Computed values

GaNaO₂ in Pna2₁, orthorhombic | DFT-r2SCAN | D_calc 3.95 g/cm³ | energy relative to competing phases -118 meV atom⁻¹ | cohesive energy Ec 4.46 eV per atom [observed: density = 3.91 g/cm³ (β-NaFeO2 type)]